compound, space group, system, theory, remark, result
Mg(NO₃)₂, Pa3̄, electrons, r²SCAN + SOC, "The electrons are so heavy that they may hop rather than move in bands, which the calculation assumes", maximum power factor per unit relaxation time (PF/τ) at 300 K 4.5 ×10¹⁰ W/(m K² s); maximum power factor per unit relaxation time (PF/τ) at 600 K 3.4 ×10¹⁰ W/(m K² s); maximum power factor per unit relaxation time (PF/τ) at 900 K 2.9 ×10¹⁰ W/(m K² s)
ScAg₂Sn, P4/mmm, -, r²SCAN, "metallic, and in good metals electrons carry most of the heat", electron thermal conductivity ke at 300 K (WF law) 46 W/m-K; K/G 2.46; compressional wave velocity 4.11 km/s; transverse acoustic velocity 2.11 km/s; average acoustic velocity 2.36 km/s; Debye temperature 259 K; theoretical minimum κL 0.63 W/m-K
IrPtZn4Ge2, P-6m2, 193Ir Mössbauer spectrum, r²SCAN, -, Ir IS vs. Ir metal -0.02 mm/s
Pb₄Se₂STe, Cm, uniaxial [001] strain of -1%, GFN1-xTB (tight binding), -, lowest optical phonon frequency at Γ (imaginary shown as negative) 26.92 1/cm
"tetragonal MoO₂(100)/SrO(100), lattice match 2", -, -, r²SCAN+rVV10, this method failed a lab check: work of separation, work of separation (WoS) 0.533 J/m^2
Si₅O(PO₄)₆, R3̄, temperature: 600 K, r²SCAN, -, cubic force at classical thermal amplitudes (% of harmonic) 16; 4ph percentage of the scattering rate of heat-carrying modes 17; coherence contribution to lattice thermal conductivity in percent 23
Co₇Au, Fm3̄m, -, EAM (force field), doubtful: the cell is unstable against strain in DFT, "vL (polycrystal) 4.801 km/s; speed of sound (shear waves, polycrystal) 2.255 km/s; Debye temperature ΘD from the average sound velocity 330.7 K"
Ge₄C, R3m, "(0001) biaxial strain, ε = +3%", HSE, -, atomic volume 19 Å³ per atom
V₃SiS₆, P6₃/mcm, -, r²SCAN, -, principal component of the electric field gradient at the silicon site 0.27 ×10²¹ V/m²; asymmetry parameter of the electric field gradient at Si 0.00; principal component of the electric field gradient at the sulfur site 6.89 ×10²¹ V/m²; asymmetry parameter of the electric field gradient at S 0.14; modulus of the sulfur nuclear quadrupole coupling e²Qq/h 11.6 MHz; maximum sulfur nuclear quadrupole resonance (NQR) frequency 5.80 MHz
Y₄Ag₂AuAl, R3̄m, -, r²SCAN, -, elastic shear modulus 28.5 GPa; Young's modulus of elasticity 76.1 GPa; Poisson's ratio 0.33; crystal density 6.98 g/cm3; B 76.3 GPa; A^U 0.75
La₆Ru₂In, C2/m, -, r²SCAN, -, mean atoms-in-molecules (AIM) charge on La 0.83 e; mean atoms-in-molecules (AIM) charge on Ru -1.62 e; mean atoms-in-molecules (AIM) charge on In -1.76 e
Ru₂SiB₂, I4/mmm, -, r²SCAN, -, crystal density 8.10 g/cm3; energy relative to competing phases -7 meV per atom; E_coh 6.39 eV/atom; total density of states (TDOS) at EF 0.17 per eV per atom
Rb4CoSi2O7, P-1, -, r²SCAN+U, -, shortest Si–O bond length 1.60 Å; shortest Co–O bond length 2.00 Å; shortest Rb–O bond length 2.80 Å
Y₇Sn₃C₂, I4/mmm, -, r²SCAN, -, crystal density 5.55 g/cm3; energy relative to competing phases -1 meV per atom; E_coh 5.30 eV/atom; total density of states (TDOS) at EF 0.37 per eV per atom
Ca₄MgSe₅, R3̄m, -, r²SCAN, -, formation energy -2.1 eV/atom
amorphous antimony-selenium (25 at.% Sb and 75 at.% Se), -, -, r²SCAN+rVV10, a learned potential made the glass, mass per unit volume 4.930 g/cm3; mean coordination number 2.39; mean nearest-neighbour bond distance 2.571 Å; ΔEf -0.0689 eV/atom